DFT results

r2SCAN predicts that Co2 Ga7 Mg3 [C2/c] has a mean Bader basin volume V_Bader of Mg of 6.4 Å^3, a mean Bader basin volume V_Bader of Co of 17.5 Å^3 and a mean Bader basin volume V_Bader of Ga of 20.1 Å^3.